Calculated properties

r²SCAN+rVV10 run on NdSmBr₅ in P2₁/m finished: nearest-neighbour bond length d(Sm–Br) = 2.91 Å, nearest-neighbour bond length d(Nd–Br) = 2.99 Å
r²SCAN run on Ba₃Ag₄In₂ in C2/m finished: nearest-neighbour bond length d(Ag–In) = 2.81 Å, nearest-neighbour bond length d(Ba–Ag) = 3.39 Å
r²SCAN run on TlCr₃V₂S₈ in Cm finished: nearest-neighbour bond length d(V–S) = 2.33 Å, nearest-neighbour bond length d(Cr–S) = 2.35 Å, nearest-neighbour bond length d(Tl–S) = 3.26 Å
r²SCAN run on SrCaSn₄ in F4̄3m finished: NN Sn–Sn separation = 3.12 Å, nearest-neighbour bond length d(Sr–Sn) = 3.69 Å, nearest-neighbour bond length d(Ca–Sn) = 3.70 Å
r²SCAN run on La₂ZnGa₂ in C2/m finished: nearest-neighbour bond length d(Zn–Ga) = 2.61 Å, nearest-neighbour bond length d(La–Ga) = 3.18 Å
r²SCAN+rVV10 run on HgSb2F12 in P-1 finished: nearest-neighbour bond length d(Sb–F) = 1.85 Å, nearest-neighbour bond length d(Hg–F) = 2.29 Å
r²SCAN+rVV10 run on MgZrBi₂ in P4/mmm finished: NN Bi–Bi separation = 3.16 Å, nearest-neighbour bond length d(Zr–Bi) = 3.17 Å, nearest-neighbour bond length d(Mg–Bi) = 3.23 Å
r²SCAN+rVV10 run on C₁₂H₁₉BO₄ in P1̄ finished: nearest-neighbour bond length d(H–O) = 0.97 Å, nearest-neighbour bond length d(C–H) = 1.08 Å, nearest-neighbour bond length d(C–O) = 1.35 Å, nearest-neighbour bond length d(B–O) = 1.36 Å, NN C–C separation = 1.38 Å